At the r²SCAN level, RhPd5 (P4/mmm) shows a R(450 nm) of 69 %, a R(550 nm) of 71 %, a R(633 nm) of 73 % and a R(650 nm) of 74 %.